Simulation summary

When Y4Ag2ZnGa (R-3m) is calculated with SevenNet-0 (machine-learned potential), the volume of the unit cell (hexagonal axes) is 571.4 Å³ and the number of atoms in the cell is 24.
When orthorhombic tantalum tungsten niobium phosphide TaWNb₂P₄ (Fmm2, orthorhombic) is calculated with LDA, the volume of the unit cell is 482.5 Å³ and the number of formula units Z is 4.
When rhombohedral intermetallic Ca₂Co₃Ag (R3̄m, rhombohedral) is calculated with r2SCAN, the volume of the unit cell (hexagonal axes, Z = 3) is 312.5 Å³ and the volume per atom is 17.36 Å³.
When orthorhombic copper indium iridium sulfide CuIn₃Ir₂S₈ (Imm2, orthorhombic) is calculated with r2SCAN, the volume of the unit cell (28 atoms) is 561.1 Å³ and the volume per atom is 20.04 Å³.
We ran PBEsol on Mg2Pb3S3Se2 (R-3m) and found that its volume of the unit cell (hexagonal axes) is 704.6 Å³ and its number of atoms in the cell is 30.
We ran PBE on NiPd3Ge4 (Pm) and found that its volume of the unit cell is 129.0 Å³ and its number of atoms in the cell is 8.
We ran r2SCAN on hexagonal hafnium rhodium silicide HfRh₆Si₄ (P6̄m2, hexagonal) and found that its volume of the unit cell is 154.0 Å³, its number of formula units Z is 1 and its volume per atom is 14.00 Å³.
When orthorhombic intermetallic Fe₅Ni (Cmmm, orthorhombic) is calculated with PBE, the volume of the unit cell (12 atoms) is 140.2 Å³.
When Ir12Co2Ni (I4/m) is calculated with r2SCAN, the volume of the unit cell is 411.1 Å³ and the number of formula units Z is 2.
When GeSb2S4 (R-3m) is calculated with r2SCAN+rVV10, the volume of the unit cell (hexagonal axes, Z = 3) is 481.7 Å³.
When orthorhombic intermetallic Pt₂InZn (Pmmm, orthorhombic) is calculated with PET-OMAD-S (machine-learned potential), the volume of the unit cell is 62.52 Å³ and the number of formula units Z is 1.
We ran r2SCAN on B4 magnesium selenide and found that its volume of the unit cell is 105.2 Å³, its number of formula units Z is 2 and its volume per atom is 26.30 Å³.
When rhombohedral lead bismuth scandium telluride PbBi₈Sc₇Te₂₄ (R3m, rhombohedral) is calculated with r2SCAN+rVV10, the volume of the unit cell (hexagonal axes) is 3943 Å³ and the number of atoms in the cell is 120.
When Y6In2O (Fm-3m) is calculated with AM05, the volume of the unit cell (Z = 4) is 880.8 Å³ and the volume per atom is 24.47 Å³.
When Fe2SeS2 (Pmmn) is calculated with r2SCAN+rVV10, the volume of the unit cell is 218.3 Å³, the number of formula units Z is 2 and the volume per atom is 21.83 Å³.
We ran PET-MAD-S 1.6+D3(BJ) (machine-learned potential) on Ga4B2N4AsP (Cm) and found that its volume of the unit cell (24 atoms) is 280.6 Å³.